At the r²SCAN level, Dy₂Pt₉Ge₃ [C2/c] shows a resistivity times mean free path along worst axis of 60.9 ×10⁻¹⁶ Ω m². According to r²SCAN, ScZr₄Zn [P4/mmm] has a states at the Fermi level of 1.04 per eV per atom. At the r²SCAN level, a Hf₂ZrN(10-12) slab [P6₃/mmc] shows a surface energy of 1.93 J/m². At the r²SCAN level, YTi₂Ge₂ [I4/mmm] shows a colour CIELAB (L*) of 75, a colour CIELAB (a*) of -2, a colour CIELAB (b*) of 4 and a colour CIELAB (C*) of 4. According to r²SCAN, La2Au5Sn3 [C2/c] has a resistivity times mean free path along worst axis of 23.4 ×10⁻¹⁶ Ω m². At the GGA-PBEsol level, iron at the cobalt position (next to 9 Co and 3 Ni) in Co₃PdNi [R3m] (8.33% Fe) (remark: doubtful: differences from other cells or methods may come from unequal k-meshes, smearings or other settings) shows a net spin moment of the cell of 25.01 μB. According to r²SCAN, La2Mg3Pt2Al [Cm] has a shear modulus of 32.5 GPa, a Young's modulus of 84.3 GPa, a Poisson ratio of 0.30, a density of 7.02 g/cm³, a hydrostatic bulk modulus of 68.2 GPa and a universal anisotropy index of 0.74. According to r2SCAN+rVV10, C₁₀H₁₁ClN₂O₂S [P-1] has an elastic constant (C11) of 16.9 GPa, an elastic constant (C12) of 7.9 GPa, an elastic constant (C13) of 5.9 GPa, an elastic constant (C22) of 19.1 GPa, an elastic constant (C23) of 8.2 GPa and an elastic constant (C33) of 36.2 GPa. According to r²SCAN, Rb₂Ag₂HfS₄ [C222] has a lattice constant a of 6.082 Å, a lattice constant b of 13.50 Å, a lattice constant c of 6.057 Å, a density of 4.631 g/cm³ and a mean distance to the nearest neighbour of 2.684 Å. At the r2SCAN+rVV10 with HSE06 band edges level, chlorine at the sulfur position in Zr₂SeS₃ [C2/m] (site 4i at 0.37 0 0.05, in the growth that favours it most) shows a formation energy with Fermi level in mid gap of -0.40 eV. According to HSE, ScGaN2 [Pmc21] has a net magnetic moment of 0.00 μB per atom. At the r²SCAN level, ScFeCoP₂ [I-4m2] shows a formation energy of -0.90 eV per atom. At the HSE level, NaYSSe [R3m] shows a volume of 24.1 Å³ per atom. According to r²SCAN, MgNiGa₄ [Cmcm] has an elastic constant (C44) of 46.8 GPa, an elastic constant (C55) of 47.2 GPa and an elastic constant (C66) of 25.7 GPa. According to GGA-PBEsol, Co₂B [I4/mcm] has an electron phonon coupling lambda (carriers by spin, minority) of 1.02 and a transport electron phonon coupling (carriers by spin, minority) of 0.96. At the r2SCAN+rVV10 level, SnIrSe₃ [P2₁/m] shows a resistivity times mean free path along worst axis of 66.3 ×10⁻¹⁶ Ω m². At the r2SCAN+U+rVV10 level, C₃H₉Cl₃MnN₂O₂ [Pca2₁] shows a field gradient Vzz (Mn) of 2.15 ×10²¹ V/m², a field gradient's asymmetry (Mn) of 0.64, a quadrupole coupling size (Mn) of 17.2 MHz and a highest NQR line (Mn) of 4.82 MHz. At the r2SCAN with HSE06 band edges level, selenium on the gallium site in Ga₂SiSe [I-42d] (in the growth that favours it most) shows a formation energy with Fermi level in mid gap of 2.30 eV. According to r²SCAN, Ca5Si2N6 [C2/m] has a mean on site force constant (Ca) of 132 N/m, a mean on site force constant (Si) of 514 N/m and a mean on site force constant (N) of 239 N/m. According to r2SCAN + spin-orbit coupling, CuNb₃O₈ [P2₁/c] (remark: The undoped crystal's own electrons and holes change the coefficient by 10 μV/K or more up to 10¹⁹ per cm³ at 600 K and up to 10²⁰ at 900 K, and the second set's often at heavier doping and lower temperature too. Those values, of which some even have their sign reversed, hang on the gap, and on giving electrons and holes the same relaxation time. r2SCAN usually makes a gap too narrow. HSE06 gives these bands a gap of 1.76 eV; The holes are so heavy that they may hop rather than move in bands, which the calculation assumes) has a undoped conductivity over relaxation time (600 K) of 0.0026 ×10¹⁸ per Ω m s and a undoped conductivity over relaxation time (900 K) of 0.047 ×10¹⁸ per Ω m s. According to r²SCAN, Mn2NiPtN [P4/mmm] has an interband ε2 (3 eV) of 15 and an interband ε2 (5 eV) of 7.8. At the r2SCAN+rVV10 level, LaPuCl₆ [P-6] shows an energy above hull of 3 meV/atom, a cohesive energy of 4.67 eV/atom, a density of 4.83 g/cm³ and a formation energy with spin-orbit coupling of -2.670 eV/atom. According to r²SCAN, In₄Sb₂S₉ [P-3c1] (at 300 K) has a cubic forces at classical thermal displacements percent of harmonic of 20, a four phonon percent of heat carrying phonons scattering of 12 and a tunnelling percent of conductivity of 47. At the r²SCAN level, SrMgSn₂ [Pnma] shows a mean interband ε2 from 800 to 2500 nm of 18.